| compound | space group | method | result |
|---|---|---|---|
| WMnRu2 | Fm-3m, no. 225 | r2SCAN meta-GGA | Bader volume averaged over W sites 14.3 Å³; Bader volume averaged over Mn sites 10.1 Å³; Bader volume averaged over Ru sites 16.5 Å³ |
| TiMnRhIr | F-43m, no. 216 | r2SCAN meta-GGA | Bader volume averaged over Ti sites 8.8 Å³; Bader volume averaged over Mn sites 10.2 Å³; Bader volume averaged over Rh sites 17.6 Å³; Bader volume averaged over Ir sites 20.9 Å³ |
| Y2Al2GeSi | Amm2, no. 38 | r2SCAN meta-GGA | Bader volume averaged over Y sites 16.1 Å³; Bader volume averaged over Al sites 14.9 Å³; Bader volume averaged over Ge sites 28.7 Å³; Bader volume averaged over Si sites 29.0 Å³ |
| CaThGa3 | Cmcm | r2SCAN meta-GGA | Bader volume averaged over Ca sites 15.7 Å³; Bader volume averaged over Th sites 25.5 Å³; Bader volume averaged over Ga sites 25.7 Å³ |
| TiAu8Al2 | C2/m | r2SCAN meta-GGA | Bader volume averaged over Ti sites 10.2 Å³; Bader volume averaged over Au sites 21.4 Å³; Bader volume averaged over Al sites 6.0 Å³ |
| Mn2Rh5SiB2 | P4/mbm | r2SCAN meta-GGA | Bader volume averaged over Mn sites 10.6 Å³; Bader volume averaged over Rh sites 15.4 Å³; Bader volume averaged over Si sites 10.3 Å³; Bader volume averaged over B sites 6.9 Å³ |
| PrAu2In4 | Pnma, no. 62 | r2SCAN meta-GGA | Bader volume averaged over Pr sites 22.4 Å³; Bader volume averaged over Au sites 26.2 Å³; Bader volume averaged over In sites 21.9 Å³ |
| Sr3Pt2Al9 | Immm, no. 71 | r2SCAN meta-GGA | Bader volume averaged over Sr sites 18.8 Å³; Bader volume averaged over Pt sites 38.7 Å³; Bader volume averaged over Al sites 18.0 Å³ |
| V5Zn | C2/m, no. 12 | r2SCAN meta-GGA | Bader volume averaged over V sites 12.9 Å³; Bader volume averaged over Zn sites 15.8 Å³ |
| BaRuRhP2 | I-4m2, no. 119 | r2SCAN meta-GGA | Bader volume averaged over Ba sites 25.9 Å³; Bader volume averaged over Ru sites 16.9 Å³; Bader volume averaged over Rh sites 17.1 Å³; Bader volume averaged over P sites 19.9 Å³ |
| LiAlVF6 | P-31c, no. 163 | r2SCAN+U | Bader volume averaged over Li sites 3.4 Å³; Bader volume averaged over Al sites 3.0 Å³; Bader volume averaged over V sites 10.6 Å³; Bader volume averaged over F sites 13.4 Å³ |
| BaV10S16 | P-1, no. 2 | r2SCAN meta-GGA | Bader volume averaged over Ba sites 27.1 Å³; Bader volume averaged over V sites 9.5 Å³; Bader volume averaged over S sites 23.6 Å³ |